Calculated properties

DFT-r2SCAN run on CsHSO4 [P21/m] finished: energy above the convex hull = 11 meV atom⁻¹, cohesive energy per atom = 4.14 eV/atom, theoretical density = 3.37 g/cm3 [experiment: CsHSO4 (P21/c): density 3.352 g/cm³ (289 K)]
DFT-r2SCAN run on EuAlB3O7 [Cmme, no. 67] finished: energy above the convex hull = 0.0 meV atom⁻¹, cohesive energy per atom = 6.62 eV/atom, theoretical density = 5.08 g/cm3
r2SCAN+rVV10 run on Sr2GeTe2S2 [P21/m, no. 11] finished: energy above the convex hull = 17 meV atom⁻¹, cohesive energy per atom = 4.16 eV/atom, theoretical density = 4.69 g/cm3, ΔEf with SOC = -1.422 eV/atom
r2SCAN+rVV10 run on CaAgHgBr5 [C2/c, no. 15] finished: energy above the convex hull = 89 meV atom⁻¹, cohesive energy per atom = 2.78 eV/atom, theoretical density = 4.56 g/cm3, ΔEf with SOC = -1.080 eV/atom